First-principles data

We ran r2SCAN+SOC on ordered ScP0.5Sb0.5 (P4/mmm) and found that its volume of the unit cell is 88.89 Å³, its number of atoms in the cell is 4 and its volume per atom is 22.22 Å³. We ran r2SCAN on MnOsN2 (Pc) and found that its volume of the unit cell (Z = 4) is 176.5 Å³. When C7H8AgN3O4 (P-1) is calculated with r2SCAN+rVV10, the volume of the unit cell is 441.6 Å³ and the number of atoms in the cell is 46. When ordered Ta0.75Nb0.25VO5 (Pm) is calculated with r2SCAN, the volume of the unit cell is 460.9 Å³, the number of atoms in the cell is 28 and the volume per atom is 16.46 Å³. We ran r2SCAN+U on BiFeO3 (P4mm) and found that its volume of the unit cell (Z = 1) is 66.30 Å³ and its volume per atom is 13.26 Å³. We ran r2SCAN on half-Heusler LuPtSb (F-43m) and found that its volume of the unit cell is 273.7 Å³ and its number of formula units Z is 4. When B1 YTe is calculated with PBEsol, the volume of the unit cell is 224.7 Å³ and the number of atoms in the cell is 8. When NiAs-type AlP (P63/mmc) is calculated with PET-OMat-S (machine-learned potential), the volume of the unit cell is 64.67 Å³ and the number of formula units Z is 2. We ran r2SCAN+rVV10 on Na2LiBi (R3m) and found that its volume of the unit cell (hexagonal axes) is 593.0 Å³ and its number of atoms in the cell is 24. When PrTi2Al20 (Fd-3m) is calculated with r2SCAN, the volume of the unit cell (Z = 8) is 3132 Å³ and the volume per atom is 17.02 Å³. When Ca3MgC8 (Immm) is calculated with r2SCAN, the volume of the unit cell is 387.4 Å³ and the number of atoms in the cell is 24. When KNiF6 (R-3m) is calculated with r2SCAN+U, the volume of the unit cell (hexagonal axes, Z = 3) is 331.0 Å³.